Formula; Symmetry; Theory; Volume of the conventional unit cell [Å³]; Number of atoms in the cell
Pd2CuZn3; P-3m1; r2SCAN; 162.2; 12